Simulation summary

PbGe12Si11O48 in P1, #1 was studied in r2SCAN meta-GGA, where its cell volume equals 954.0 Å³ and its number of formula units Z equals 1.

Within PET-OMAD-S (machine-learned potential), LaPdIn in P-6m2, #187 (remark: doubtful: it relaxed to a cell whose proportions differ from the given one's by over 8%) is found to have a cell volume of 70.90 Å³, a number of atoms in the cell of 3 and a volume per atom of 23.63 Å³.

Co2NiCuAl4 in P4mm, #99 was studied in r2SCAN meta-GGA, where its cell volume (8 atoms) equals 93.97 Å³.

YMnAl4 in F-43m, #216 was studied in r2SCAN meta-GGA, where its cell volume (Z = 4) equals 441.4 Å³.

Within r2SCAN meta-GGA, Ni2Pt6Ga in P42/mnm, #136 is found to have a cell volume (Z = 2) of 254.7 Å³.

Within r2SCAN+rVV10, In5GaAs2P2Sb2 in C2 is found to have a cell volume (Z = 2) of 676.0 Å³ and a volume per atom of 28.17 Å³.

Within r2SCAN+rVV10, Ca2HgCdSe4 in I-42m, #121 is found to have a cell volume of 507.5 Å³ and a number of formula units Z of 2.

Within DFT (PBEsol), Cs2PNO6 in Pm, #6 is found to have a cell volume of 223.6 Å³, a number of formula units Z of 1 and a volume per atom of 22.36 Å³.

MgNi2Be in P4/mmm, #123 was studied in r2SCAN meta-GGA, where its cell volume (Z = 1) equals 44.32 Å³.

Within HISS, Ca2CuNiGe2 in P-4m2, #115 is found to have a cell volume (6 atoms) of 118.1 Å³.

Within r2SCAN meta-GGA, PtGe13Si17P in Pm, #6 is found to have a cell volume of 670.4 Å³ and a number of atoms in the cell of 32.

TiNbN2 in P2/m, #10 was studied in DFT-LDA, where its cell volume (12 atoms) equals 116.7 Å³.

Within PBE+U, Ca7CoPt2O12 in C2, #5 is found to have a cell volume of 564.1 Å³, a number of atoms in the cell of 44 and a volume per atom of 12.82 Å³.

monazite-type strontium selenate was studied in r2SCANh, where its cell volume (Z = 4) equals 347.5 Å³ and its volume per atom equals 14.48 Å³.

Within MACE-MPA-0 (machine-learned potential), Eu2SeS in P4/mmm is found to have a cell volume of 107.9 Å³ and a number of formula units Z of 1.

Within PBE0, WO3 in P-421m is found to have a cell volume of 221.8 Å³, a number of atoms in the cell of 16 and a volume per atom of 13.87 Å³.

Cu15Zn4Ge in P4/mmm, #123 was studied in r2SCAN meta-GGA, where its cell volume (Z = 1) equals 239.8 Å³ and its volume per atom equals 11.99 Å³.

ZrTi2GeO8 in I-4 was studied in r2SCAN meta-GGA, where its cell volume equals 241.1 Å³ and its number of formula units Z equals 2.

Th3Bi2Te in P4/mmm, #123 was studied in r2SCAN+rVV10, where its cell volume equals 177.9 Å³ and its number of atoms in the cell equals 6.

Sr2Ag2AsSb in Amm2 was studied in DFT (PBEsol), where its cell volume equals 310.6 Å³, its number of atoms in the cell equals 12 and its volume per atom equals 25.88 Å³.

TlAlPAs in P3m1 was studied in DFT (PBEsol), where its cell volume equals 99.35 Å³ and its number of formula units Z equals 1.

orthorhombic MgGeN2 in Pna21 was studied in PET-OMAD-S+D3(BJ) (machine-learned potential), where its cell volume equals 184.9 Å³ and its number of formula units Z equals 4.

CaIrMnSi2 in I-4m2, #119 was studied in DFT (PBEsol), where its cell volume equals 160.7 Å³ and its number of formula units Z equals 2.

SrCaTe2 in P4/mmm was studied in PET-OMAD-S+D3(BJ) (machine-learned potential), where its cell volume equals 128.2 Å³ and its number of formula units Z equals 1.

La2PtGe3 in P-3m1, #164 was studied in r2SCAN meta-GGA, where its cell volume (12 atoms) equals 278.6 Å³ and its volume per atom equals 23.22 Å³.

Within r2SCAN meta-GGA, CuAs2 in P21/c is found to have a cell volume (Z = 4) of 232.7 Å³.

monoclinic diarsenic tritelluride was studied in r2SCAN meta-GGA, where its cell volume equals 616.0 Å³ and its number of formula units Z equals 4.

Within PET-OMAD-S (machine-learned potential), tantalum monoarsenide in P63/mmc, #194 is found to have a cell volume of 84.94 Å³ and a number of formula units Z of 2.

Within MACE-MPA-0 (machine-learned potential), BaSnPb2O6 in P4/mmm, #123 is found to have a cell volume of 159.9 Å³ and a number of atoms in the cell of 10.

RuPtGeSi in P21 was studied in DFT (PBEsol), where its cell volume equals 119.5 Å³ and its number of formula units Z equals 2.

Within r2SCAN meta-GGA, Zr3CdH in Pm-3m is found to have a cell volume of 89.40 Å³, a number of formula units Z of 1 and a volume per atom of 17.88 Å³.

Cd3HgS2Se2 in R3m, #160 was studied in optB88-vdW, where its cell volume (hexagonal axes) equals 680.4 Å³, its number of atoms in the cell equals 24 and its volume per atom equals 28.35 Å³.